Ga8 In4 Li6 S5 Se12 Zn2 (space group No. 156) by r2SCAN+rVV10 -> magnetic moment per formula unit 0.00 μB
FeTe (iron telluride) (space group No. 194) by GGA-PBEsol (remark: other calculations of this phase find no net moment) -> magnetic moment per formula unit 1.44 μB